Calculations on electrons in NaNiIO6 (P312) with HSE06 with spin–orbit coupling yield a S (600 K, doping 1e+18 cm⁻³) of -780 μV/K, a S (600 K, doping 1e+19 cm⁻³) of -582 μV/K, a S (600 K, doping 1e+20 cm⁻³) of -384 μV/K and a S (600 K, doping 1e+21 cm⁻³) of -192 μV/K.
With HSE06 with spin–orbit coupling, we obtain for holes in K4ZnP2 (R-3m) a S (600 K, doping 1e+18 cm⁻³) of 803 μV/K, a S (600 K, doping 1e+19 cm⁻³) of 605 μV/K, a S (600 K, doping 1e+20 cm⁻³) of 406 μV/K and a S (600 K, doping 1e+21 cm⁻³) of 206 μV/K.
Calculations on valence-band holes in MgAgAs-type ScAuSn with HSE06 with spin–orbit coupling yield a S (600 K, doping 1e+18 cm⁻³) of -21 μV/K, a S (600 K, doping 1e+19 cm⁻³) of 55 μV/K, a S (600 K, doping 1e+20 cm⁻³) of 162 μV/K and a S (600 K, doping 1e+21 cm⁻³) of 53 μV/K.
With r²SCAN with spin–orbit coupling, we obtain for electron transport in As2O5 (P4_12_12, #92) a S (600 K, doping 1e+18 cm⁻³) of -465 μV/K, a S (600 K, doping 1e+19 cm⁻³) of -270 μV/K and a S (600 K, doping 1e+20 cm⁻³) of -104 μV/K.
Calculations on holes in half-Heusler HfIrSb (F-43m) with HSE06 with spin–orbit coupling yield a S (600 K, doping 1e+18 cm⁻³) of 580 μV/K, a S (600 K, doping 1e+19 cm⁻³) of 383 μV/K, a S (600 K, doping 1e+20 cm⁻³) of 198 μV/K and a S (600 K, doping 1e+21 cm⁻³) of 77 μV/K.
With r²SCAN with spin–orbit coupling, we obtain for electrons in Ge2As2Se5 (P-3m1) (remark: The undoped crystal's own electrons and holes change the coefficient by 10 μV/K or more up to 10¹⁸ per cm³ at 600 K and up to 10¹⁹ at 900 K, and the second set's often at heavier doping and lower temperature too. Those values hang on the gap, and on giving electrons and holes the same relaxation time. r2SCAN usually makes a gap too narrow. HSE06 gives these bands a gap of 0.70 eV) a S (600 K, doping 1e+18 cm⁻³) of -258 μV/K, a S (600 K, doping 1e+19 cm⁻³) of -377 μV/K, a S (600 K, doping 1e+20 cm⁻³) of -197 μV/K and a S (600 K, doping 1e+21 cm⁻³) of -100 μV/K.
Calculations on electron transport in NaYMgWO6 (P2_1, #4) with r²SCAN with spin–orbit coupling (remark: The electrons are so heavy that they may hop rather than move in bands, which the calculation assumes) yield a S (600 K, doping 1e+18 cm⁻³) of -797 μV/K, a S (600 K, doping 1e+19 cm⁻³) of -598 μV/K, a S (600 K, doping 1e+20 cm⁻³) of -401 μV/K and a S (600 K, doping 1e+21 cm⁻³) of -208 μV/K.
Calculations on electron transport in SrGa2S4 (Cccm, #66) with r²SCAN with spin–orbit coupling yield a S (600 K, doping 1e+18 cm⁻³) of -509 μV/K, a S (600 K, doping 1e+19 cm⁻³) of -315 μV/K, a S (600 K, doping 1e+20 cm⁻³) of -155 μV/K and a S (600 K, doping 1e+21 cm⁻³) of -54 μV/K.